| crystal | space group | theory | remark | result |
|---|---|---|---|---|
| CN | P63/mmc | DFT-r2SCAN | - | volume of the unit cell (Z = 12) 280.3 Å³ |
| Cs3Fe2Cl9 | P-3m1 | r2SCAN+U+rVV10 | - | volume of the unit cell 385.0 Å³; number of atoms in the cell 14; volume per atom 27.50 Å³ |
| AlB2-type yttrium diboride | - | DFT-PBE | - | volume of the unit cell 36.43 Å³; number of atoms in the cell 3 |
| CaCdN | P4/nmm | r2SCAN+rVV10 | - | volume of the unit cell (6 atoms) 103.8 Å³; volume per atom 17.30 Å³ |
| t-tellurium | - | DFT-PBE | - | volume of the unit cell (3 atoms) 105.0 Å³ |
| CsRbK2Se6 | Cm | PET-OMat-S+D3(BJ) (machine-learned potential) | - | volume of the unit cell 648.4 Å³; number of atoms in the cell 20; volume per atom 32.42 Å³ |
| Zn2Cd2SSeTe2 | P-4 | DFT-HSE06 | - | volume of the unit cell 445.8 Å³; number of atoms in the cell 16 |
| PdFe8Pt3 | P2/m | DFT-HSE06 | - | volume of the unit cell 167.1 Å³; number of atoms in the cell 12 |
| body-centered cubic lead | - | MACE-MPA-0 (machine-learned potential) | - | volume of the unit cell 62.99 Å³; number of atoms in the cell 2 |
| SrAgBr6 | P-1 | PET-OMAD-S (machine-learned potential) | - | volume of the unit cell 273.3 Å³; number of atoms in the cell 8; volume per atom 34.16 Å³ |
| Ba2Al2O5 | I-42m | DFT-PBEsol | - | volume of the unit cell 250.8 Å³; number of atoms in the cell 18; volume per atom 13.93 Å³ |
| C18H15ClF3NO | P1 | SevenNet-l3i5+D3(BJ) (machine-learned potential) | - | volume of the unit cell (Z = 1) 389.7 Å³ |
| CsCl-type TiCo | - | EAM (force field) | - | volume of the unit cell (Z = 1) 28.36 Å³ |
| Y4Ir5 | P63/mmc | DFT-r2SCAN | - | volume of the unit cell (Z = 2) 380.7 Å³ |
| ScTaAg8 | P4/m | DFT-HSE06 | - | volume of the unit cell 176.1 Å³; number of formula units Z 1 |
| Ge3S2Se | I4/mmm | DFT-PBE | - | volume of the unit cell 252.0 Å³; number of atoms in the cell 12; volume per atom 21.00 Å³ |
| Yb4Bi2O | I4/mmm | DFT-r2SCAN | - | volume of the unit cell (14 atoms) 346.8 Å³; volume per atom 24.77 Å³ |
| scandium(III) selenide | R-3c | DFT-HSE06 | - | volume of the unit cell (hexagonal axes, 30 atoms) 728.0 Å³ |
| Si3P4 | Fd-3m | WC | - | volume of the unit cell (56 atoms) 960.6 Å³ |
| Zn3Se2Te | P31m | Stillinger-Weber (force field) | - | volume of the unit cell (Z = 2) 297.0 Å³ |
| HHgOF | Pmn21 | SevenNet-0+D3(BJ) (machine-learned potential) | - | volume of the unit cell 100.2 Å³; number of atoms in the cell 8 |
| cadmium metaphosphate | I-4 | DFT-r2SCAN | - | volume of the unit cell (36 atoms) 527.0 Å³; volume per atom 14.64 Å³ |
| Cs2KPuCl6 | P21/c | r2SCAN+rVV10 | - | volume of the unit cell (20 atoms) 695.6 Å³ |
| HfPdCu4 | F-43m | DFT (LDA) | - | volume of the unit cell 304.9 Å³; number of formula units Z 4 |
| LuSc3C2F4 | Cm | SevenNet-l3i5+D3(BJ) (machine-learned potential) | - | volume of the unit cell 262.2 Å³; number of formula units Z 2 |
| molybdenum oxydichloride | C2/m | B3LYP | it relaxed far from the starting structure | volume of the unit cell (16 atoms) 469.8 Å³ |
| HfNi6Ge | P-6m2 | rev-vdW-DF2 | - | volume of the unit cell 96.31 Å³; number of formula units Z 1 |
| RbNaMnCl6 | P312 | r2SCAN+U+rVV10 | - | volume of the unit cell (9 atoms) 263.3 Å³; volume per atom 29.26 Å³ |
| CrCoSi2 | P21 | DFT-r2SCAN | - | volume of the unit cell (Z = 2) 90.40 Å³; volume per atom 11.30 Å³ |
| Co4FeNi3 | P-6m2 | MEAM (force field) | - | volume of the unit cell 89.15 Å³; number of formula units Z 1; volume per atom 11.14 Å³ |
| CeNi2Sb2 | P4/nmm | DFT-PBE | - | volume of the unit cell (Z = 2) 200.5 Å³; volume per atom 20.05 Å³ |
| YZr4Ir5 | P4/mmm | DFT-r2SCAN | - | volume of the unit cell (Z = 1) 184.1 Å³ |